Calculated properties

tetragonal tantalum arsenide (001) on a cubic copper(111) substrate, lattice match 4 by r2SCAN+rVV10 -> shortest interatomic distance across the interface 2.47 Å, contact potential difference (CPD) -0.550 eV
Zr4MoN3 (P63/mmc) by HSE06 -> calculated bandgap 0.00 eV
Cu2ZnGeTe2S2 (C2) by HSE06 + spin-orbit coupling -> intrinsic conductivity per unit relaxation time (σ/τ) along the best-conducting principal axis at T = 600 K 0.00061 ×10¹⁸ per Ω m s, intrinsic conductivity per unit relaxation time (σ/τ) along the best-conducting principal axis at T = 900 K 0.026 ×10¹⁸ per Ω m s, σ/τ (no doping, second principal direction, T = 600 K) 0.00061 ×10¹⁸ per Ω m s, σ/τ (no doping, second principal direction, T = 900 K) 0.026 ×10¹⁸ per Ω m s, undoped electrical conductivity over relaxation time along the third principal axis at 600 K 0.00051 ×10¹⁸ per Ω m s, undoped electrical conductivity over relaxation time along the third principal axis at 900 K 0.021 ×10¹⁸ per Ω m s
Ti2NbSn (P42/mmc), Hf_Nb center, substitution level 1/8 by PBEsol -> density of states within about 0.4 eV of the Fermi energy 1.383 states/eV per atom
Ca2Cu5Al5 (Pmmm), (011) slab, 2 Cu termination above CuAl3 and, on the other side, Ca2Al2 termination above 2 Cu by r2SCAN -> mean surface excess energy per unit area 1.21 J m⁻², mean tensile surface stress τ (in-plane average) 0.9 N/m
I4/mmm Ca4Sb2O(001) on P63/mmc BaNiO3(11-20) by r2SCAN+rVV10 with HSE06 band edges -> valence band offset E_v(Ca4Sb2O) − E_v(BaNiO3) 2.60 eV, conduction band offset E_c(Ca4Sb2O) − E_c(BaNiO3) 0.77 eV
Ni2PdTe2 (C2/c) by r2SCAN -> ΔH_f -0.12 eV per atom
Ba2Sc2Mg15 (R-3m) by r2SCAN -> relative change in magnetic moment per unit volumetric strain, (dM/M)/(dV/V) 0.88, B 32.6 GPa